Q: What does r2SCAN+U give for perovskite PrCrO<sub>3</sub>?
A: The field gradient Vzz (Cr) is 0.173 ×10²¹ V/m², the field gradient's asymmetry (Cr) is 0.78, the quadrupole coupling size (Cr) is 0.626 MHz and the highest NQR line (Cr) is 0.344 MHz.

Q: What does r2SCAN give for La<sub>2</sub>HfO<sub>5</sub> [Pnma]?
A: The energy above hull is 30 meV/atom, the cohesive energy is 7.32 eV/atom, the density is 6.79 g/cm³ and the formation energy with spin-orbit coupling is -3.767 eV/atom.

Task: estimate the r2SCAN result for MnW on amorphous HfO2 (remark: a learned potential made the glass; this method failed a lab check: effective work function on HfO₂).
Answer: effective work function 3.958 eV

Task: estimate the r2SCAN result for ZrPt6Al [P4/mmm] (remark: metallic, and in good metals electrons carry most of the heat).
Answer: electronic thermal conductivity by Wiedemann Franz at 300 K 28 W/(m K), bulk over shear modulus 2.62, longitudinal sound speed 4.60 km/s, transverse sound speed 2.31 km/s, mean sound speed 2.59 km/s, Debye temperature 310 K and minimum lattice thermal conductivity 0.83 W/(m K)

Task: estimate the r2SCAN + spin-orbit coupling result for NaSmSe<sub>2</sub> [R-3m].
Answer: undoped conductivity over relaxation time (a, 900 K) 5e-05 ×10¹⁸ per Ω m s and undoped conductivity over relaxation time (c, 900 K) 3.5e-05 ×10¹⁸ per Ω m s

Task: estimate the r2SCAN result for Sc3Ru3Ga2B [P-62m] (remark: metallic, and in good metals electrons carry most of the heat).
Answer: bulk over shear modulus 1.92, longitudinal sound speed 5.95 km/s, transverse sound speed 3.30 km/s, mean sound speed 3.67 km/s, Debye temperature 444 K and minimum lattice thermal conductivity 1.1 W/(m K)

Q: What does r2SCAN+rVV10 give for neutral antisite gold on the sulfur sublattice (Au<sub>S</sub>) (site 3 of 4) in AuAsS<sub>4</sub> [P-1] (periodic cell with 36 atoms)?
A: The net spin moment of the cell is 1 μB and the largest spin moment on one atom is 0.188 μB.

Q: What does r2SCAN give for SrPd3O4 [Pm-3n]?
A: The states at the Fermi level per eV per atom of its element (Sr 4d) is 0.004, the states at the Fermi level per eV per atom of its element (Pd 4d) is 0.27 and the states at the Fermi level per eV per atom of its element (O 2p) is 0.052.